| Crystal | Symmetry | Theory | Result |
|---|---|---|---|
| hexagonal LaAu₂Al₃ | P6/mmm, #191 | r2SCAN meta-GGA | imaginary part of the interband dielectric function at 3 eV 11; imaginary part of the interband dielectric function at 5 eV 7.1 |
| tetragonal TaCu₂Zn | P4/mmm, #123 | r2SCAN meta-GGA | imaginary part of the interband dielectric function at 3 eV 16; imaginary part of the interband dielectric function at 5 eV 8.6 |
| double perovskite Ba₂CaReO₆ | Fm-3m, #225 | r2SCAN meta-GGA | imaginary part of the interband dielectric function at 0.5 eV 1.3; imaginary part of the interband dielectric function at 0.75 eV 0.20; imaginary part of the interband dielectric function at 1 eV 0.02; imaginary part of the interband dielectric function at 1.25 eV 0.00; imaginary part of the interband dielectric function at 1.5 eV 0.00; imaginary part of the interband dielectric function at 2 eV 0.00 |
| YMg5Pt6 | P2/m | r2SCAN meta-GGA | imaginary part of the interband dielectric function at 0.5 eV 70; imaginary part of the interband dielectric function at 0.75 eV 38; imaginary part of the interband dielectric function at 1 eV 31; imaginary part of the interband dielectric function at 1.25 eV 27; imaginary part of the interband dielectric function at 1.5 eV 26; imaginary part of the interband dielectric function at 2 eV 18 |
| Zr2CN | C2/c | r2SCAN meta-GGA | imaginary part of the interband dielectric function at 3 eV 4.5; imaginary part of the interband dielectric function at 5 eV 9.3 |
| C14 Nb₂Ni₃Si | - | r2SCAN meta-GGA | imaginary part of the interband dielectric function at 3 eV 16; imaginary part of the interband dielectric function at 5 eV 9.1 |
| Heusler Ru₂FeSn | - | r2SCAN meta-GGA | imaginary part of the interband dielectric function at 3 eV 15; imaginary part of the interband dielectric function at 5 eV 6.5 |
| orthorhombic Ta₄BC₂ | Cmcm, #63 | r2SCAN meta-GGA | imaginary part of the interband dielectric function at 0.5 eV 52; imaginary part of the interband dielectric function at 0.75 eV 41; imaginary part of the interband dielectric function at 1 eV 37; imaginary part of the interband dielectric function at 1.25 eV 35; imaginary part of the interband dielectric function at 1.5 eV 32; imaginary part of the interband dielectric function at 2 eV 25 |
| rhombohedral Pd₃Au₂Sn₂ | R-3m, #166 | r2SCAN meta-GGA | imaginary part of the interband dielectric function at 0.5 eV 75; imaginary part of the interband dielectric function at 0.75 eV 37; imaginary part of the interband dielectric function at 1 eV 15; imaginary part of the interband dielectric function at 1.25 eV 9.8; imaginary part of the interband dielectric function at 1.5 eV 9.7; imaginary part of the interband dielectric function at 2 eV 13 |
| Sc6Sn2ON | Fm-3m | r2SCAN meta-GGA | imaginary part of the interband dielectric function at 0.5 eV 14; imaginary part of the interband dielectric function at 0.75 eV 24; imaginary part of the interband dielectric function at 1 eV 28; imaginary part of the interband dielectric function at 1.25 eV 30; imaginary part of the interband dielectric function at 1.5 eV 20; imaginary part of the interband dielectric function at 2 eV 5.4 |
| tetragonal Cu₅SnP | P4/mmm, #123 | r2SCAN meta-GGA | imaginary part of the interband dielectric function at 0.5 eV 52; imaginary part of the interband dielectric function at 0.75 eV 35; imaginary part of the interband dielectric function at 1 eV 21; imaginary part of the interband dielectric function at 1.25 eV 13; imaginary part of the interband dielectric function at 1.5 eV 13; imaginary part of the interband dielectric function at 2 eV 12 |
| SrRh2Al3 | Cmcm | r2SCAN meta-GGA | imaginary part of the interband dielectric function at 3 eV 6.2; imaginary part of the interband dielectric function at 5 eV 6.4 |
| Y3RhPt2In2Ge | Amm2 | r2SCAN meta-GGA | imaginary part of the interband dielectric function at 0.5 eV 54; imaginary part of the interband dielectric function at 0.75 eV 32; imaginary part of the interband dielectric function at 1 eV 20; imaginary part of the interband dielectric function at 1.25 eV 19; imaginary part of the interband dielectric function at 1.5 eV 13; imaginary part of the interband dielectric function at 2 eV 17 |
| rhombohedral NiBO₃ | R-3c, #167 | r2SCAN+U | imaginary part of the interband dielectric function at 0.5 eV 23; imaginary part of the interband dielectric function at 0.75 eV 16; imaginary part of the interband dielectric function at 1 eV 11; imaginary part of the interband dielectric function at 1.25 eV 6.5; imaginary part of the interband dielectric function at 1.5 eV 4.0; imaginary part of the interband dielectric function at 2 eV 4.0 |
| YAuGa4 | Cmcm | r2SCAN meta-GGA | imaginary part of the interband dielectric function at 0.5 eV 93; imaginary part of the interband dielectric function at 0.75 eV 70; imaginary part of the interband dielectric function at 1 eV 61; imaginary part of the interband dielectric function at 1.25 eV 44; imaginary part of the interband dielectric function at 1.5 eV 37; imaginary part of the interband dielectric function at 2 eV 29 |
| cubic Mo₃PtCuN | P2₁3, #198 | r2SCAN meta-GGA | imaginary part of the interband dielectric function at 3 eV 22; imaginary part of the interband dielectric function at 5 eV 11 |
| tetragonal ordered BaMg₀.₅Zn₀.₅ | P4/mmm, #123 | r2SCAN meta-GGA | imaginary part of the interband dielectric function at 0.5 eV 35; imaginary part of the interband dielectric function at 0.75 eV 32; imaginary part of the interband dielectric function at 1 eV 24; imaginary part of the interband dielectric function at 1.25 eV 12; imaginary part of the interband dielectric function at 1.5 eV 9.5; imaginary part of the interband dielectric function at 2 eV 15 |
| cubic CaAg₂Sn | Fm-3m, #225 | r2SCAN meta-GGA | imaginary part of the interband dielectric function at 0.5 eV 14; imaginary part of the interband dielectric function at 0.75 eV 19; imaginary part of the interband dielectric function at 1 eV 25; imaginary part of the interband dielectric function at 1.25 eV 21; imaginary part of the interband dielectric function at 1.5 eV 22; imaginary part of the interband dielectric function at 2 eV 37 |
| Mg4Pt15Sn | P4/mmm | r2SCAN meta-GGA | imaginary part of the interband dielectric function at 3 eV 13; imaginary part of the interband dielectric function at 5 eV 6.1 |
| orthorhombic LaTi₄N₆ | Cmcm, #63 | r2SCAN meta-GGA | imaginary part of the interband dielectric function at 0.5 eV 12; imaginary part of the interband dielectric function at 0.75 eV 18; imaginary part of the interband dielectric function at 1 eV 8.0; imaginary part of the interband dielectric function at 1.25 eV 3.1; imaginary part of the interband dielectric function at 1.5 eV 1.7; imaginary part of the interband dielectric function at 2 eV 2.6 |
| tetragonal LaEu₂SnN | P4/mmm, #123 | r2SCAN+rVV10 | imaginary part of the interband dielectric function at 0.5 eV 23; imaginary part of the interband dielectric function at 0.75 eV 16; imaginary part of the interband dielectric function at 1 eV 15; imaginary part of the interband dielectric function at 1.25 eV 14; imaginary part of the interband dielectric function at 1.5 eV 14; imaginary part of the interband dielectric function at 2 eV 13 |
| Nb3Mo2Au | P4/mmm | r2SCAN meta-GGA | imaginary part of the interband dielectric function at 0.5 eV 110; imaginary part of the interband dielectric function at 0.75 eV 44; imaginary part of the interband dielectric function at 1 eV 38; imaginary part of the interband dielectric function at 1.25 eV 42; imaginary part of the interband dielectric function at 1.5 eV 41; imaginary part of the interband dielectric function at 2 eV 32 |
| NbCr | Pm-3m | r2SCAN meta-GGA | imaginary part of the interband dielectric function at 3 eV 29; imaginary part of the interband dielectric function at 5 eV 18 |
| monoclinic Y₃Cu₂Zn₄ | C2/m, #12 | r2SCAN meta-GGA | imaginary part of the interband dielectric function at 3 eV 4.6; imaginary part of the interband dielectric function at 5 eV 8.2 |
| cubic ScMgRhIr | F-43m, #216 | r2SCAN meta-GGA | imaginary part of the interband dielectric function at 0.5 eV 69; imaginary part of the interband dielectric function at 0.75 eV 17; imaginary part of the interband dielectric function at 1 eV 12; imaginary part of the interband dielectric function at 1.25 eV 17; imaginary part of the interband dielectric function at 1.5 eV 18; imaginary part of the interband dielectric function at 2 eV 14 |
| La2Au4Ga3Sn | P-4m2 | r2SCAN meta-GGA | imaginary part of the interband dielectric function at 3 eV 11; imaginary part of the interband dielectric function at 5 eV 7.5 |
| orthorhombic Mn₃C | Cmcm, #63 | r2SCAN meta-GGA | imaginary part of the interband dielectric function at 0.5 eV 39; imaginary part of the interband dielectric function at 0.75 eV 31; imaginary part of the interband dielectric function at 1 eV 27; imaginary part of the interband dielectric function at 1.25 eV 27; imaginary part of the interband dielectric function at 1.5 eV 25; imaginary part of the interband dielectric function at 2 eV 22 |
| orthorhombic CaMg₄Ag₂ | Cmmm, #65 | r2SCAN meta-GGA | imaginary part of the interband dielectric function at 3 eV 4.3; imaginary part of the interband dielectric function at 5 eV 1.7 |
| monoclinic Sr₂YHfAs₄ | P2/m, #10 | r2SCAN+rVV10 | imaginary part of the interband dielectric function at 3 eV 5.4; imaginary part of the interband dielectric function at 5 eV 8.5 |
| tetragonal Ta₄CoSi | P4/mcc, #124 | r2SCAN meta-GGA | imaginary part of the interband dielectric function at 3 eV 21; imaginary part of the interband dielectric function at 5 eV 12 |
| monoclinic TiPd₃Zn | C2/c, #15 | r2SCAN meta-GGA | imaginary part of the interband dielectric function at 3 eV 20; imaginary part of the interband dielectric function at 5 eV 6.7 |
| trigonal LaMg₅Sb₄ | P-3m1, #164 | r2SCAN+rVV10 | imaginary part of the interband dielectric function at 0.5 eV 5.1; imaginary part of the interband dielectric function at 0.75 eV 4.9; imaginary part of the interband dielectric function at 1 eV 2.2; imaginary part of the interband dielectric function at 1.25 eV 3.0; imaginary part of the interband dielectric function at 1.5 eV 1.6; imaginary part of the interband dielectric function at 2 eV 3.5 |